Simulation summary

With r2SCAN+D3, we obtain for IrSi₃ (P6₃mc) a unit-cell edge length a of 4.710 Å and a c-axis length of 6.325 Å. In the lab, it shows a = 4.35, c = 6.63 Å (hexagonal).
Calculations on HgPd₃ (I4/mmm) with r2SCAN yield a frequency of the lowest Γ-point optical mode (negative values denote imaginary frequencies) of 114.5 cm⁻¹.
Calculations on TiCa₂Se₄ (Cm) with r2SCAN yield an enthalpy of formation of -1.82 eV atom⁻¹.
Calculations on amorphous Si53Y30Al17 oxide with r2SCAN+rVV10 (remark: a learned potential made the glass) yield a cv (harmonic, 100 K) of 0.228 J/(g K), a cv (harmonic, 150 K) of 0.354 J/(g K), a cv (harmonic, 200 K) of 0.457 J/(g K), a cv (harmonic, 250 K) of 0.539 J/(g K), a cv (harmonic, 300 K) of 0.606 J/(g K) and a cv (harmonic, 400 K) of 0.702 J/(g K).
Calculations on AuTa (P4/mmm) with r2SCAN yield a magnetic moment per atom of 0.00 μ_B/atom.
With r2SCAN, we obtain for Pd₅ZrGe (P4/mmm) a reflectance (λ = 450 nm) of 58 %, a reflectance (λ = 550 nm) of 62 %, a reflectance (λ = 633 nm) of 58 % and a reflectance (λ = 650 nm) of 58 %.
With r2SCAN, we obtain for Sr3Ge2Si2 (C2/m) an average Bader volume per Sr atom of 20.7 Å³, an average Bader volume per Ge atom of 34.9 Å³ and an average Bader volume per Si atom of 27.4 Å³.
With r2SCAN, we obtain for GaVSe3 (Pnma) an enthalpy of formation of -0.84 eV atom⁻¹.